First-principles data

Within r²SCAN, Al3GaP4 (#215) is found to have a unit cell volume of 164.0 Å³ and a number of formula units Z of 1.
C4Si3Ti (#25) was studied in rev-vdW-DF2, where its unit cell volume (Z = 1) equals 98.92 Å³ and its volume per atom equals 12.36 Å³.
CNb2Ni2V2 (#119) was studied in PBE, where its unit cell volume equals 728.6 Å³ and its number of atoms in the cell equals 56.
Within r²SCAN+rVV10, rock-salt LuSe (#225) is found to have a unit cell volume of 173.9 Å³ and a number of atoms in the cell of 8.